GGA-PBEsol gives Al4SeS3Te2 [Cm, monoclinic] a volume of the unit cell of 512.1 Å³ and a number of formula units Z of 2.
HSE predicts that Pb2SiS4 [Ama2, orthorhombic] has a volume of the unit cell (28 atoms) of 704.4 Å³.
r²SCAN gives Sc6CP2Se3 [C2/m] a volume of the unit cell (Z = 2) of 445.7 Å³ and a volume per atom of 18.57 Å³.
WC gives hcp Ag [P63/mmc] a volume of the unit cell of 33.42 Å³, a number of atoms in the cell of 2 and a volume per atom of 16.71 Å³.
GGA-PBEsol gives LuY2Fe6Co3 [R-3m, rhombohedral] a volume of the unit cell (hexagonal axes, 36 atoms) of 509.8 Å³.
WC predicts that YPd4Ag [F-43m] has a volume of the unit cell of 409.7 Å³, a number of atoms in the cell of 24 and a volume per atom of 17.07 Å³.
PET-OMat-S (machine-learned potential) gives MnFe2PtNi2 [C2/m, monoclinic] a volume of the unit cell of 148.3 Å³, a number of formula units Z of 2 and a volume per atom of 12.36 Å³.
rigid-ion Morse (force field) gives cubic BaTiO3 [Pm-3m, cubic] a volume of the unit cell of 64.12 Å³ and a number of formula units Z of 1.
r²SCAN+rVV10 predicts that BaHfAs2 [P63/mmc] has a volume of the unit cell of 208.2 Å³, a number of formula units Z of 2 and a volume per atom of 26.03 Å³.
r²SCAN+SOC predicts that SrAuCuGe2 [I-4m2] has a volume of the unit cell (Z = 2) of 199.0 Å³.
r²SCAN predicts that Sr4NiPd3B4N4 [Pccm] has a volume of the unit cell of 460.2 Å³ and a number of formula units Z of 2.
PET-OMat-S (machine-learned potential) gives Ti2V2Si3Hf [Pmmm, orthorhombic] a volume of the unit cell of 119.1 Å³, a number of atoms in the cell of 8 and a volume per atom of 14.89 Å³.
r²SCAN predicts that SmNi3Zn9 [C2/m, monoclinic] has a volume of the unit cell (26 atoms) of 369.2 Å³ and a volume per atom of 14.20 Å³.
r²SCAN predicts that CaCuAs [P-6m2, hexagonal] has a volume of the unit cell (Z = 1) of 60.44 Å³.
r²SCAN gives CsHg2 [Imma, orthorhombic] a volume of the unit cell of 459.8 Å³ and a number of formula units Z of 4.
GGA-PBEsol gives Sc2Nb6AsP3 [Amm2] a volume of the unit cell of 394.7 Å³ and a number of formula units Z of 2.
MACE-MPA-0 (machine-learned potential) gives La2TaNbO8 [P2, monoclinic] a volume of the unit cell of 169.2 Å³ and a number of atoms in the cell of 12.
r²SCAN gives Fe5B2P [I4/mcm, tetragonal] a volume of the unit cell (Z = 4) of 309.8 Å³.
MACE-MPA-0 (machine-learned potential) predicts that EuPbTi2O6 [P4/mmm] has a volume of the unit cell (Z = 1) of 123.7 Å³ and a volume per atom of 12.37 Å³.
HSE predicts that In3AlN4 [Cm, monoclinic] has a volume of the unit cell (16 atoms) of 225.1 Å³.
r²SCAN predicts that V5Cr4Ru [R-3m, rhombohedral] has a volume of the unit cell (hexagonal axes) of 386.1 Å³ and a number of atoms in the cell of 30.
rVV10 gives Ga2TeS [P6_3mc, hexagonal] a volume of the unit cell of 216.2 Å³ and a number of atoms in the cell of 8.
PET-OMat-S (machine-learned potential) gives Fe6CoPt [P4/mmm, tetragonal] a volume of the unit cell (Z = 1) of 98.71 Å³ and a volume per atom of 12.34 Å³.
GGA-PBE gives Pb2Sn4S3Se3 [Pm, monoclinic] a volume of the unit cell (12 atoms) of 327.5 Å³.